Simulation summary

We ran r²SCAN+SOC on LaIrGeN [P4/nmm] and found that its conventional cell volume (Z = 2) is 139.7 Å³.
We ran MACE-MPA-0 (machine-learned potential) on In2AsSb [Pmc2_1] and found that its conventional cell volume is 262.4 Å³ and its number of formula units Z is 2.
When the titanium gallium carbide Ti4GaC5 [P3m1] is calculated with r2SCAN, the conventional cell volume (10 atoms) is 106.1 Å³.
We ran r²SCAN+rVV10 on the cesium lanthanum yttrium selenide Cs2LaYSe4 [P2/m] and found that its conventional cell volume is 271.0 Å³ and its number of formula units Z is 1.
We ran r2SCAN on CaCdSi2As4 [I-4] and found that its conventional cell volume (Z = 2) is 395.0 Å³.
When SnCd4S3Se2 [C2/m] is calculated with r2SCAN, the conventional cell volume is 443.8 Å³, the number of atoms in the cell is 20 and the volume per atom is 22.19 Å³.
We ran r²SCAN+rVV10 on InSbO3 [R-3] and found that its conventional cell volume (hexagonal axes, Z = 6) is 513.0 Å³.
We ran SevenNet-l3i5 (machine-learned potential) on Mg2Zn3Se4Te [R3m] and found that its conventional cell volume (hexagonal axes) is 786.5 Å³ and its number of atoms in the cell is 30.
We ran PET-OMAD-S+D3(BJ) (machine-learned potential) on SnGe3P4 [R-3m] and found that its conventional cell volume (hexagonal axes) is 1025 Å³ and its number of formula units Z is 6.
When ordered SnSe0.5Te1.5 [P3m1] is calculated with PBE+D3(BJ), the conventional cell volume (6 atoms) is 176.7 Å³.
We ran HSE06 on Sr3Nd4O9 [Cc] and found that its conventional cell volume (64 atoms) is 989.4 Å³ and its volume per atom is 15.46 Å³.
When CaPAsO6 [P312] is calculated with PBEsol, the conventional cell volume (Z = 1) is 97.86 Å³.
When LiIrSb [F-43m] is calculated with PBEsol, the conventional cell volume is 220.1 Å³, the number of formula units Z is 4 and the volume per atom is 18.34 Å³.
When the indium gallium arsenide In3GaAs4 [Amm2] is calculated with r2SCAN, the conventional cell volume is 455.9 Å³, the number of formula units Z is 2 and the volume per atom is 28.49 Å³.
We ran MACE-MPA-0 (machine-learned potential) on Pb2InPO6 [P4/mmm] and found that its conventional cell volume (Z = 1) is 130.2 Å³.
We ran PBEsol on intermetallic Mn2Ir2Ni5 [C2/m] and found that its conventional cell volume (Z = 2) is 207.6 Å³ and its volume per atom is 11.54 Å³.
We ran rVV10 on MgSbO2F [P2_1/m] and found that its conventional cell volume is 139.2 Å³ and its number of atoms in the cell is 10.
When Ba3GdInS6 [R-3c] is calculated with PBE+U, the conventional cell volume (hexagonal axes) is 1799 Å³ and the number of atoms in the cell is 66.
When Ca10As2S7 [P21/c] is calculated with r2SCAN, the conventional cell volume is 1867 Å³ and the number of atoms in the cell is 76.
We ran r²SCAN+rVV10 on C20H14O4 [P-1] and found that its conventional cell volume (Z = 2) is 694.6 Å³.
When SrCaCo4N4 [I422] is calculated with vdW-DF3-opt2, the conventional cell volume (20 atoms) is 286.3 Å³.
We ran LDA on bcc In and found that its conventional cell volume (2 atoms) is 48.78 Å³ and its volume per atom is 24.39 Å³.
We ran SevenNet-0 (machine-learned potential) on the calcium bismuth tantalum oxide Ca2BiTaO6 [P4/mmm] and found that its conventional cell volume (Z = 1) is 150.6 Å³ and its volume per atom is 15.06 Å³.
When scheelite-type LuAsO4 is calculated with PET-OMat-S+D3(BJ) (machine-learned potential), the conventional cell volume (Z = 4) is 268.5 Å³.